Simulation summary

crystal  space group  method  majority-minus-minority spin polarisation of the current [%]  minimum plasma frequency over all directions [eV]  maximum directional plasma frequency ωp,max [eV]  ρ × λ [10⁻¹⁶ Ω m²]  resistivity–mean free path product along the most favorable axis [10⁻¹⁶ Ω m²]  resistivity–mean free path product along the least favorable axis [10⁻¹⁶ Ω m²]
monoclinic CdAu5Si  Cm, no. 8  r2SCAN  0.00  5.11  6.23  15.8  13.4  18.9
MgCu2-type Mo2Hf  -  r2SCAN  0.00  5.13  5.13  12.1  12.1  12.1